With DFT-r2SCAN, we obtain for CMgN2 (P63/mmc) a linear pressure coefficient of Eg of -16.1 meV/GPa, a computed volumetric deformation potential of the energy gap of 1.56 eV, a computed change in the smallest direct energy gap per unit volumetric strain of 0.35 eV and a hydrostatic bulk modulus of 96.7 GPa.
Calculations on C11H19ClNNbOSi (P-1) with r²SCAN+rVV10 yield a linear pressure coefficient of Eg of -66.5 meV/GPa, a computed volumetric deformation potential of the energy gap of 0.67 eV, a computed change in the smallest direct energy gap per unit volumetric strain of 0.72 eV and a hydrostatic bulk modulus of 10.1 GPa.
With DFT-r2SCAN, we obtain for Y(BH4)3 (Fm-3c) a linear pressure coefficient of Eg of 8.0 meV/GPa, a computed volumetric deformation potential of the energy gap of -0.25 eV, a computed change in the smallest direct energy gap per unit volumetric strain of -0.25 eV and a hydrostatic bulk modulus of 31.7 GPa.
With DFT-r2SCAN, we obtain for O8Ti3Zn2 (C2/m) a linear pressure coefficient of Eg of 3.6 meV/GPa, a computed volumetric deformation potential of the energy gap of -0.53 eV, a computed change in the smallest direct energy gap per unit volumetric strain of 0.21 eV and a hydrostatic bulk modulus of 150 GPa.
Calculations on Ba5Sm8Mn4O21 (I4/m) with r²SCAN+U (remark: 4f levels left out; 4f moments left out) yield a linear pressure coefficient of Eg of -32.5 meV/GPa, a computed volumetric deformation potential of the energy gap of 3.88 eV, a computed change in the smallest direct energy gap per unit volumetric strain of 3.89 eV, a fractional change in magnetic moment per fractional change in volume of 0.05 and a hydrostatic bulk modulus of 119 GPa.
Calculations on ilmenite-type CoMnO3 with r²SCAN+U yield a linear pressure coefficient of Eg of 6.8 meV/GPa, a computed volumetric deformation potential of the energy gap of -1.30 eV, a computed change in the smallest direct energy gap per unit volumetric strain of -1.28 eV, a fractional change in magnetic moment per fractional change in volume of 0.42 and a hydrostatic bulk modulus of 193 GPa.
With DFT-r2SCAN, we obtain for Ga5P3Se2S (Pmm2) a linear pressure coefficient of Eg of 38.0 meV/GPa, a computed volumetric deformation potential of the energy gap of -2.30 eV and a hydrostatic bulk modulus of 60.6 GPa.
Calculations on BrCl3PdTl2 (Amm2) with r²SCAN+rVV10 yield a linear pressure coefficient of Eg of -233 meV/GPa, a computed volumetric deformation potential of the energy gap of 4.49 eV, a computed change in the smallest direct energy gap per unit volumetric strain of 2.14 eV and a hydrostatic bulk modulus of 19.3 GPa.
Calculations on BaLaScO4 (I4mm) with DFT-r2SCAN yield a linear pressure coefficient of Eg of -13.6 meV/GPa, a computed volumetric deformation potential of the energy gap of 1.73 eV, a computed change in the smallest direct energy gap per unit volumetric strain of 1.03 eV and a hydrostatic bulk modulus of 127 GPa.
With r²SCAN+U, we obtain for CrO4W (Cmmm) a linear pressure coefficient of Eg of -2.2 meV/GPa, a computed volumetric deformation potential of the energy gap of 0.54 eV, a computed change in the smallest direct energy gap per unit volumetric strain of 1.83 eV, a fractional change in magnetic moment per fractional change in volume of 0.20 and a hydrostatic bulk modulus of 242 GPa.
With DFT-r2SCAN, we obtain for Gd3O7Re (Cmcm) a linear pressure coefficient of Eg of 1.8 meV/GPa, a computed volumetric deformation potential of the energy gap of -0.27 eV, a computed change in the smallest direct energy gap per unit volumetric strain of -0.37 eV, a fractional change in magnetic moment per fractional change in volume of 0.03 and a hydrostatic bulk modulus of 149 GPa.
Calculations on Cl3NdO12 (P63/m) with DFT-r2SCAN (remark: 4f levels left out) yield a linear pressure coefficient of Eg of 99.2 meV/GPa, a computed volumetric deformation potential of the energy gap of -2.67 eV, a computed change in the smallest direct energy gap per unit volumetric strain of -2.95 eV and a hydrostatic bulk modulus of 26.9 GPa.
Calculations on C18H20CuN6O8 (P-1) with r²SCAN+rVV10 yield a linear pressure coefficient of Eg of -112 meV/GPa, a computed volumetric deformation potential of the energy gap of 1.88 eV, a computed change in the smallest direct energy gap per unit volumetric strain of 1.85 eV and a hydrostatic bulk modulus of 16.8 GPa.
Calculations on Ca2ScTaO6 (P21/m) with DFT-r2SCAN yield a linear pressure coefficient of Eg of -1.1 meV/GPa, a computed volumetric deformation potential of the energy gap of 0.18 eV, a computed change in the smallest direct energy gap per unit volumetric strain of 0.04 eV and a hydrostatic bulk modulus of 166 GPa.
With r²SCAN+rVV10, we obtain for monoclinic Br6K2Te a linear pressure coefficient of Eg of -117 meV/GPa, a computed volumetric deformation potential of the energy gap of 1.75 eV, a computed change in the smallest direct energy gap per unit volumetric strain of 0.72 eV and a hydrostatic bulk modulus of 14.9 GPa.
Calculations on CsNH2SO3 (Pnma) with DFT-r2SCAN yield a linear pressure coefficient of Eg of 232 meV/GPa, a computed volumetric deformation potential of the energy gap of -4.09 eV, a computed change in the smallest direct energy gap per unit volumetric strain of -3.78 eV and a hydrostatic bulk modulus of 17.7 GPa.
With r²SCAN+U, we obtain for CaMoO6Sb (C2/c) a linear pressure coefficient of Eg of -10.5 meV/GPa, a computed volumetric deformation potential of the energy gap of 0.95 eV, a computed change in the smallest direct energy gap per unit volumetric strain of 0.63 eV, a fractional change in magnetic moment per fractional change in volume of 0.25 and a hydrostatic bulk modulus of 90.8 GPa.
With DFT-r2SCAN, we obtain for Au2F12Mg (C2/c) a linear pressure coefficient of Eg of -1.5 meV/GPa, a computed volumetric deformation potential of the energy gap of 0.04 eV, a computed change in the smallest direct energy gap per unit volumetric strain of 0.04 eV and a hydrostatic bulk modulus of 28.1 GPa.
With r²SCAN+rVV10, we obtain for Tl2CeS3 (C2/m) a linear pressure coefficient of Eg of -47.3 meV/GPa, a computed volumetric deformation potential of the energy gap of 1.90 eV, a computed change in the smallest direct energy gap per unit volumetric strain of 1.90 eV and a hydrostatic bulk modulus of 40.2 GPa.
With r²SCAN+rVV10, we obtain for C6H12O (Pc) a linear pressure coefficient of Eg of 238 meV/GPa, a computed volumetric deformation potential of the energy gap of -2.65 eV, a computed change in the smallest direct energy gap per unit volumetric strain of -2.73 eV and a hydrostatic bulk modulus of 11.1 GPa.
With r²SCAN+rVV10, we obtain for Ba3Sr3Sb2N2 (P63/mmc) a linear pressure coefficient of Eg of -50.3 meV/GPa, a computed volumetric deformation potential of the energy gap of 2.07 eV, a computed change in the smallest direct energy gap per unit volumetric strain of 2.07 eV and a hydrostatic bulk modulus of 41.2 GPa.
With r²SCAN+U, we obtain for CaW2O6 (P1) a linear pressure coefficient of Eg of -7.9 meV/GPa, a computed volumetric deformation potential of the energy gap of 1.29 eV, a computed change in the smallest direct energy gap per unit volumetric strain of 1.36 eV, a fractional change in magnetic moment per fractional change in volume of 0.34 and a hydrostatic bulk modulus of 163 GPa.
With DFT-r2SCAN, we obtain for RuPS (P21) a linear pressure coefficient of Eg of 2.0 meV/GPa, a computed volumetric deformation potential of the energy gap of -0.35 eV, a computed change in the smallest direct energy gap per unit volumetric strain of -1.66 eV and a hydrostatic bulk modulus of 179 GPa.
With DFT-r2SCAN, we obtain for K2ZnF4 (I4/mmm) a linear pressure coefficient of Eg of 20.1 meV/GPa, a computed volumetric deformation potential of the energy gap of -1.06 eV, a computed change in the smallest direct energy gap per unit volumetric strain of -3.70 eV and a hydrostatic bulk modulus of 53.0 GPa.